Simulation summary

According to DFT-PBE, α-ThSi2-type SrSi$_{2}$ has a unit cell volume of 274.3 Å³ and a number of atoms in the cell of 12.
According to DFT-r2SCAN, monoclinic MgSbSe$_{2}$Br in C2/m has a volume of the unit cell of 533.4 Å³, a number of atoms in the cell of 20 and a volume per atom of 26.67 Å³.
According to DFT-r2SCAN, tetragonal titanium molybdenum nitride (Ti$_{4}$MoN$_{4}$) in I4/m has a unit cell volume (18 atoms) of 187.0 Å³.
At the HSEsol level, ZrPtSi2 in R-3m shows a cell volume (hexagonal axes) of 191.4 Å³ and a number of formula units Z of 3.
According to DFT-r2SCAN, Mn5Co4B2 in I41/amd has a cell volume V of 460.2 Å³, a number of atoms in the cell of 44 and a volume per atom of 10.46 Å³.
According to PBEsol0, SrCaGe in F-43m has a cell volume V (Z = 4) of 399.8 Å³.
At the DFT-PBE level, rhombohedral silver gallium sulfide (AgGaS$_{2}$) in R3m shows a unit cell volume (hexagonal axes, Z = 3) of 235.0 Å³.
According to DFT (LDA), tetragonal barium scandium oxide (Ba$_{2}$Sc$_{2}$O$_{5}$) in P4/mmm has a conventional cell volume of 134.6 Å³ and a number of formula units Z of 1.
According to r2SCAN+rVV10, PdGeSe in Pca21 has a cell volume V (12 atoms) of 222.0 Å³.
According to vdW-DF-cx, hexagonal magnesium bromide (MgBr$_{2}$) in P6$_{3}$/mmc has a cell volume (6 atoms) of 193.0 Å³.
At the PET-MAD-S 1.6 (machine-learned potential) level, Cd2Si2BiAs3 in C2 shows a unit cell volume of 417.7 Å³ and a number of formula units Z of 2.
According to PET-OMat-S (machine-learned potential), monoclinic intermetallic AgZnBi in C2/m has a conventional cell volume of 277.8 Å³, a number of atoms in the cell of 12 and a volume per atom of 23.15 Å³.
At the DFT-r2SCAN level, hexagonal intermetallic SrAl$_{6}$Zn$_{4}$ in P$\bar{6}$m2 shows a cell volume V (11 atoms) of 196.1 Å³.
At the r2SCAN+rVV10 level, La2TeI2 in R-3m shows a cell volume (hexagonal axes, 15 atoms) of 573.0 Å³.
According to DFT-r2SCAN, cubic lithium zirconium ruthenium germanide (LiZrRuGe) in F$\bar{4}$3m has a conventional cell volume (Z = 4) of 242.1 Å³.
According to DFT-r2SCAN, monoclinic ordered In$_{0.25}$Al$_{0.5}$Ga$_{0.25}$As$_{0.5}$P$_{0.5}$ in Cm has a unit cell volume of 365.7 Å³ and a number of atoms in the cell of 16.
At the DFT-PBEsol level, zinc-blende MnN in F-43m shows a cell volume of 74.30 Å³ and a number of atoms in the cell of 8.
At the MACE-MPA-0 (machine-learned potential) level, monoclinic PbSbO$_{2}$I in P2$_{1}$/m shows a unit cell volume (10 atoms) of 248.9 Å³.
At the r2SCAN+rVV10 level, layered α-LiAlO$_{2}$ shows a volume of the unit cell (hexagonal axes, Z = 3) of 95.16 Å³.
At the MACE-MPA-0 (machine-learned potential) level, FeSi-type CoGe shows a unit-cell volume (Z = 4) of 99.12 Å³.
According to DFT-HSE06, In4PAsSb2 in R3m has a unit-cell volume (hexagonal axes, 24 atoms) of 743.1 Å³.
According to AM05, MgAl2B6 in P6/mmm has a unit cell volume of 77.78 Å³, a number of formula units Z of 1 and a volume per atom of 8.642 Å³.
According to DFT-HSE06, monoclinic Zn$_{3}$Hg$_{4}$STe$_{6}$ in Cm has a conventional cell volume (28 atoms) of 867.8 Å³.
According to DFT-r2SCAN, Na3Pt4Ge4 in I-43m has a unit cell volume of 445.5 Å³ and a number of formula units Z of 2.
According to r2SCAN+rVV10, Mg4ZnO4(OH)2 in P-3m1 has a volume of the unit cell of 114.4 Å³ and a number of atoms in the cell of 13.
According to r2SCAN+rVV10, SrCa3Mg4Si8O24 in P2 has a cell volume of 440.4 Å³, a number of atoms in the cell of 40 and a volume per atom of 11.01 Å³.
According to revPBE+D3(BJ), Al4As3P in P-43m has a unit-cell volume (8 atoms) of 173.8 Å³ and a volume per atom of 21.73 Å³.
According to r2SCAN+D3(BJ)-ATM+SOC, orthorhombic titanium silicide (Ti$_{5}$Si) in Cmmm has a unit cell volume of 190.8 Å³ and a number of formula units Z of 2.
According to DFT-PBE, WC-type TaC has a unit-cell volume (Z = 1) of 23.27 Å³ and a volume per atom of 11.63 Å³.
According to DFT-PBEsol, trigonal cadmium zinc telluride (CdZnTe$_{2}$) in P3m1 has a unit cell volume of 123.0 Å³ and a number of formula units Z of 1.
At the DFT-PBEsol level, PtTiO4 in I41md shows a unit cell volume of 254.9 Å³ and a number of atoms in the cell of 24.
According to DFT-r2SCAN, orthorhombic SiN in Cmc2$_{1}$ has a unit cell volume (16 atoms) of 201.4 Å³.